Zr2PdZn3 (Fmmm); r²SCAN; unscreened Drude ħω_p 4.30 eV; smallest eigenvalue of the unscreened plasma frequency tensor 2.57 eV; ħω of the lowest plasmon 14.40 eV; quasi-static Q_LSPR (−ε1/ε2) at 633 nm 0.42; solar energy absorption of an opaque layer 38 %; luminous transmittance T_lum for a 10 nm thin film 21 %
Ba3Pt7Ag2 (R-3m); r²SCAN; unscreened Drude ħω_p 2.79 eV; smallest eigenvalue of the unscreened plasma frequency tensor 2.05 eV; ħω of the lowest plasmon 11.27 eV; quasi-static Q_LSPR (−ε1/ε2) at 633 nm 0.02; solar energy absorption of an opaque layer 46 %; luminous transmittance T_lum for a 10 nm thin film 21 %